Within PBEsol+DMFT, ScRhFeCd (space group I-4m2) is found to have a largest lasting moment of a d shell in the paramagnet of 1.902 μB, a largest instantaneous moment of a d shell of 2.305 μB and a mass enhancement of the quasiparticles of 3.462.
Within r²SCAN+U+rVV10, CoSbO2Br (space group P2_1/m) is found to have an energy of formation of -1.18 eV per atom.
the Nb2AlC(0001)/YGa2(10-11) interface was studied in r²SCAN+rVV10, where its work of separation equals 3.57 J/m², its shortest distance across equals 2.64 Å and its contact potential equals 0.61 eV.
Within r2SCAN meta-GGA, Sc2Sb (space group P4/nmm) is found to have a density of 5.04 g/cm³, an energy above competing phases of -31 meV/atom, a cohesive energy of 4.43 eV/atom and a states at Fermi level of 0.62 per eV per atom.
Within r2SCAN meta-GGA, BaCdOSe (space group P63mc) is found to have a lowest optical phonon at the zone centre (negative if imaginary) of 41.92 cm⁻¹, a mean electronic relative permittivity of 4.937, a long-wavelength refractive index (mean over directions) of 2.222 and a birefringence (extraordinary less ordinary index) of -0.218.
Within r2SCAN meta-GGA, Sc5Ir2Sn4 (space group Pbam) is found to have an electrons per atom (filled shells, Sc 3d) of 1.9, a band centre from the Fermi level (filled shells, Sc 3d) of -2.28 eV, an electrons per atom (filled shells, Ir 5d) of 8.1, a band centre from the Fermi level (filled shells, Ir 5d) of -2.98 eV, an electrons per atom (filled shells, Sn 5s) of 1.4 and a band centre from the Fermi level (filled shells, Sn 5s) of -8.00 eV.
Within HSE06 with spin–orbit coupling, holes in W3MoTe2Se6 (space group P-6m2) is found to have a Seebeck coefficient at 600 K (doping 1e+18 per cm³) of 624 μV/K, a Seebeck coefficient at 600 K (doping 1e+19 per cm³) of 426 μV/K, a Seebeck coefficient at 600 K (doping 1e+20 per cm³) of 229 μV/K and a Seebeck coefficient at 600 K (doping 1e+21 per cm³) of 63 μV/K.
Within r²SCAN shifted to the HSE06 gap, Cs3AuSi4 (space group Pmmn) is found to have a theoretical onset above band gap of 0.14 eV, an onset of direct absorption at 10 per μm of 1.52 eV and an efficiency of an ideal solar cell 0.5 μm thick by direct absorption of 28.7 %.
Ti2TaNbC4 (space group Pmm2) was studied in DFT (PBEsol), where its bulk modulus equals 299 GPa.
Within PET-OMat-S (machine-learned potential), IrCuO4 (space group I4_1md) is found to have a lowest optical phonon at the zone centre (negative if imaginary) of 126.3 cm⁻¹.
Within r²SCAN+rVV10, Mn incorporated on the vanadium sublattice in MgVO3 (space group Cmcm) (1 in every 8 substituted) is found to have a theoretical gap between filled and empty levels of 0.223 eV.
LuCuZnAs2 (space group P3m1) (temperature: 900, bands: hse06, carriers: holes, doping: 19) was studied in perturbation theory (r²SCAN), where its electronic permittivity, as AMSET was given it equals 16.4.
Zn2PdCl8 (space group C2/m) was studied in r²SCAN+rVV10, where its nearest neighbours (Zn–Cl) equals 2.18 Å and its nearest neighbours (Pd–Cl) equals 2.34 Å.
In6Al2O (space group Fm-3m) was studied in TM, where its density of states within about 0.2 eV of the Fermi level equals 0.449 states/eV per atom.
Within DFT-LDA, Zr2ZnSi (010) (space group Amm2) (slab thickness = 9.5 Å) (remark: doubtful: it includes the strain energy of another functional's geometry) is found to have a surface energy of 2.35 J/m².
NaFe(TeO3)2 (space group Pbca) was studied in r²SCAN+U, where its electrons per atom (filled shells, O 2p) equals 5.1 and its band centre from the valence band top (filled shells, O 2p) equals -2.70 eV.
RhNiTi2Al4 (space group Imm2) was studied in DFT (PBEsol), where its energy of formation equals -0.53 eV per atom.
A sheet of AsP5 (space group Cm) (1L) was studied in HSE06+D3, where its mean distance to the nearest neighbour equals 2.237 Å, its height between the outermost atoms equals 2.987 Å, its lattice constant a equals 3.320 Å and its lattice constant b equals 14.13 Å.
Within HSE06 hybrid DFT, C14H13CoNO7 (space group P-1) is found to have a theoretical band gap of 3.06 eV.
amorphous Fe64B26Ni10 was studied in r2SCAN meta-GGA (remark: a learned potential made the glass; this method failed its lab check), where its vibrational thermal conductivity at 300 K equals 0.91 W/(m K).
Within r2SCAN meta-GGA, YScO2(O2) (space group Cm) is found to have a volume of 11.7 Å³ per atom.
Within r2SCAN meta-GGA, FeV2Se4 (space group Cm) is found to have a nearest neighbours (Fe–Se) of 2.44 Å and a nearest neighbours (V–Se) of 2.48 Å.
Within r2SCAN meta-GGA, Ca6GeO8 (space group Fm-3m) (at a temperature of 300 K) is found to have a median free path (heat carriers) of 50 nm, a median speed (heat carriers) of 4.3 km/s and a median lifetime (heat carriers) of 11 ps.
Within r2SCAN meta-GGA, Ag15InGa4 (space group P4/mmm) is found to have a plasma frequency of 7.63 eV, a rms Fermi velocity of 11.3 ×10⁵ m/s, a resistivity times mean free path of 9.94 ×10⁻¹⁶ Ω m², a lowest plasma frequency of 7.29 eV, a highest plasma frequency of 7.80 eV and a resistivity times mean free path along best axis of 9.51 ×10⁻¹⁶ Ω m².